Computed values

Formula  Symmetry  System  Method  Remark  Result
Sc₅NiRh₄  P4/mmm  -  r2SCAN  -  Re ε_r at 633 nm wavelength -5.5; imaginary dielectric function ε_2(633 nm) 9.9
TlTaOI₄  C2  -  r²SCAN+rVV10  -  principal EFG component V_zz at the O site -1.14 ×10²¹ V/m²; asymmetry parameter η of the O EFG tensor 0.15; magnitude of the O quadrupole coupling constant 0.708 MHz; highest O NQR frequency 0.212 MHz
Ir₂InO₆  P3̄1m  neutral In self-interstitial, 27 atoms per supercell  LDA  -  density of electronic states g(E) within roughly 0.4 eV on either side of the Fermi level 0.536 states/eV per atom; cell spin magnetic moment 0.002 μ_B; largest local spin magnetic moment μ_spin 0.003 μ_B
C₈H₂I₃NO₄Pb  P3₁  -  r²SCAN+rVV10  -  bulk-to-shear modulus ratio 2.17; longitudinal wave velocity 3.12 km s⁻¹; transverse acoustic velocity 1.66 km s⁻¹; mean sound speed 1.86 km s⁻¹; T_Debye 220 K; amorphous limit of the lattice thermal conductivity 0.56 W/(m K)
ordered Cd₀.₈Zn₀.₂S  R3m  substitutional Li impurity at the Zn site  r²SCAN with HSE06 band edges  -  emission linewidth at 300 K for electron capture by the 0 charge state 0.46 eV
ordered Zr₀.₅Ti₀.₅Se₂  P2/m  uniaxial strain ε = -2% along [010]  rVV10  -  lowest Γ-point phonon frequency excluding acoustic modes (imaginary reported as negative) -87.10 cm^-1
Mo2Rh5Pt2  C2/m  -  r2SCAN  -  4d orbital population per Mo atom (occupied states) 5.0; E_F-referenced center of mass of the occupied Mo 4d partial DOS -3.27 eV; 4d orbital population per Rh atom (occupied states) 8.2; E_F-referenced center of mass of the occupied Rh 4d partial DOS -3.14 eV; 5d orbital population per Pt atom (occupied states) 8.9; E_F-referenced center of mass of the occupied Pt 5d partial DOS -3.78 eV
ZnBe2Se3  Cc  Se vacancy, site 4a at 0.14 0.1 0.39  DD-RSH-CAM  further charges may be stable  trap level E_t − E_v (2+/0) 1.69 eV; trap depth E_c − E_t (2+/0) 2.29 eV; trap level E_t − E_v (0/2-) 3.37 eV; trap depth E_c − E_t (0/2-) 0.61 eV
La₃Ni₄Ga₇  C2/m  -  r2SCAN  -  mean net atomic charge of La from Bader analysis 1.41 e; mean net atomic charge of Ni from Bader analysis -0.67 e; mean net atomic charge of Ga from Bader analysis -0.22 e
Ba6N3IBr2  P-3m1  -  HSE06  -  calculated minimum vertical gap between the valence and conduction bands 1.91 eV; calculated band gap including spin-orbit coupling 1.90 eV; calculated lowest direct energy gap with spin–orbit effects 1.90 eV
Sr₃CaRhO₆  R3̄c  -  r²SCAN shifted to the HSE06 gap  -  calculated offset of the absorption onset above the band gap 0.04 eV; threshold energy for direct absorption of 10 per micrometer 1.64 eV; ideal solar cell efficiency for a 0.5 μm thick absorber with direct absorption only 21.6 %
Mn₂Cu₄Ga₉  P3̄m1  -  r²SCAN, from the optical spectrum  -  Drude plasma energy ħω_p 4.66 eV
BaPd₂O₃  I4₁/amd  for T = 300 K  r2SCAN  -  cubic anharmonic force as a percentage of the harmonic force at classical thermal displacements 17; percent of heat-carrying phonon scattering due to four-phonon processes 19; tunnelling contribution as a percentage of thermal conductivity 11
BaCaCu₂Zn₂  P3̄m1  -  r2SCAN  -  average volume per atom 23.1 A^3/atom
V2MoB6  P6/mmm  -  r2SCAN  -  density of electronic states at ε_F 0.36 per eV per atom
K₂Cu₅Te₅  Cmcm  -  r²SCAN+rVV10  -  shear modulus 14 GPa; Young's modulus of elasticity 38 GPa